Calculated properties

Ba3 O6 Sb2 in P1̄, p-type conduction | r2SCAN with spin–orbit coupling (remark: The holes are so heavy that they may hop rather than move in bands, which the calculation assumes) | maximum S²σ/τ at 300 K 2.2 ×10¹⁰ W/(m K² s) | maximum S²σ/τ at 600 K 1.5 ×10¹⁰ W/(m K² s) | maximum S²σ/τ at 900 K 1.4 ×10¹⁰ W/(m K² s)
glassy Hf-Al-O (cation ratio Hf:Al = 65:35) | r2SCAN with HSE06's shift (remark: a learned potential made the glass) | calculated Eg (Tauc) 5.713 eV | n at 633 nm 1.970
F2 Mg1 Mn2 Na2 P2 in I4/mmm | HSEsol | largest atom-resolved magnetic moment 4.00 Bohr magnetons | spontaneous magnetization 0.00 T
Pd2 Ru1 Si4 W2 in P3m1 | PBEsol | minimum optical phonon frequency ω_min at the Γ point (imaginary modes negative) 51.55 cm^-1
CaTiTeO6 in P312 | r2SCAN | electron occupation of the 3d subshell per titanium atom 1.9 | occupied Ti 3d band center relative to the valence band maximum -2.67 eV | electron occupation of the 5s subshell per tellurium atom 0.7 | occupied Te 5s band center relative to the valence band maximum -8.62 eV | electron occupation of the 5p subshell per tellurium atom 1.2 | occupied Te 5p band center relative to the valence band maximum -4.87 eV
Ba8AgGe2 in C2/m | r2SCAN | closest Ba–Ge contact distance 3.30 angstrom | closest Ba–Ag contact distance 3.41 angstrom
Ca2 Cu1 Zn6 in P3̄m1 | r2SCAN | unscreened plasma energy of the conduction electrons 5.59 eV | minimum principal-axis bare plasma energy ħω_p,min 5.19 eV | energy of the lowest-lying plasmon 11.52 eV | plasmonic quality factor −ε1/ε2 at 633 nm 1.7 | solar-weighted absorptance of an optically thick sample 21 % | light transmittance τv of a 10 nm layer 28 %
Al4 Rh1 Ru3 in P4/mmm | r2SCAN | 450 nm reflectance 39 % | 550 nm reflectance 34 % | 633 nm reflectance 43 % | 650 nm reflectance 48 %
zinc-blende BP in F4̄3m | r2SCAN shifted to the HSE06 gap | refractive index in the long-wavelength limit 2.83 | optical dielectric constant 8.02 | n(589 nm) 2.95 | lowest photon energy with direct absorption coefficient α_dir ≥ 1 μm⁻¹ 4.34 eV | calculated blueshift of the absorption onset from the bandgap 2.38 eV | lowest photon energy with direct absorption coefficient α_dir ≥ 10 μm⁻¹ 4.43 eV [experiment: refractive index = 3.34 (at 458 nm, 298 K, Brewster angle), electronic permittivity = 8.2 (zinc-blende)]
N1 P1 Pu1 Zn1 in R3̄m | r2SCAN | spontaneous magnetization 0.71 T | DOS spin polarization at EF 100 %
LiCmMo₂O₈ in I4̄ | r2SCAN | volume per atom 12.8 Å3/atom
Ba1 Li2 Sb2 Sr1 (112̄0) in P3̄m1, 9.7 Å film | r2SCAN+D3(BJ)-ATM | surface IP 3.46 eV
Se2 Zr9 in I4₁/amd | r2SCAN | volume per atom 22.2 Å3/atom
glassy Ba-Al-Si-O (cation ratio Ba:Al:Si = 39:35:26) | r2SCAN+rVV10 (remark: a learned potential made the glass) | density 4.006 g/cm3 | elastic modulus 60.086 GPa | mean cationic coordination number ⟨CN⟩ 5.382 | average nearest-neighbor bond length 2.297 angstrom | formation energy -3.227 eV atom⁻¹
Ba2RhAg in P21/m | r2SCAN | g(EF) 0.19 per eV per atom
Fe1 Ir2 Ti1 in P4/mmm | r2SCAN | ΔEf -0.64 eV atom⁻¹